Computed values

VSe (vanadium monoselenide) (space group P6_3/mmc), +2% (0001) biaxial strain by PBEsol+DMFT (remark: not the ground state) -> maximum dynamically screened moment of a d shell in the paramagnetic state 2.956 μB, maximum equal-time d-shell moment 3.101 μB
CsCl-type cobalt monosilicide, Zn-for-Co substitution, 12.5% Zn substitution by PBEsol+DMFT -> maximum dynamically screened moment of a d shell in the paramagnetic state 0.228 μB, maximum equal-time d-shell moment 1.315 μB